Within HSEsol, Fe8Ga2AlZn (P-1) is found to have a volume of the unit cell of 147.4 Å³, a number of formula units Z of 1 and a volume per atom of 12.28 Å³. Within GGA-PBEsol, PdNiB2 (Pmn21) is found to have a volume of the unit cell of 72.41 Å³, a number of formula units Z of 2 and a volume per atom of 9.052 Å³. AsInKLi (R3m) was studied in r²SCAN, where its volume of the unit cell (hexagonal axes) equals 335.5 Å³ and its number of formula units Z equals 3. CoNiSnTi (F-43m) was studied in r²SCAN, where its volume of the unit cell (Z = 4) equals 225.0 Å³ and its volume per atom equals 14.06 Å³. Cu4PbZn (P-1) was studied in GGA-PBEsol, where its volume of the unit cell (6 atoms) equals 86.44 Å³ and its volume per atom equals 14.41 Å³. pyroxene-type BiGaO3 was studied in r²SCAN+rVV10, where its volume of the unit cell (20 atoms) equals 273.8 Å³ and its volume per atom equals 13.69 Å³. TiNiGe (P4/nmm) was studied in GGA-PBE, where its volume of the unit cell equals 85.52 Å³ and its number of atoms in the cell equals 6. As2SSr4 (I-42d) was studied in HSE, where its volume of the unit cell equals 821.0 Å³ and its number of formula units Z equals 4. cuprite (red copper oxide) was studied in PBE+U, where its volume of the unit cell (Z = 2) equals 81.85 Å³ and its volume per atom equals 13.64 Å³. Within GGA-PBEsol, wurtzite indium monophosphide (P63mc) is found to have a volume of the unit cell of 101.5 Å³, a number of atoms in the cell of 4 and a volume per atom of 25.38 Å³. silver orthothiophosphate (Ag3PS4) (Pmn21) was studied in PET-OMat-S (machine-learned potential), where its volume of the unit cell (16 atoms) equals 352.1 Å³. Within r²SCAN, NaLi2CaAlSiN4 (Pc) is found to have a volume of the unit cell (Z = 2) of 216.8 Å³.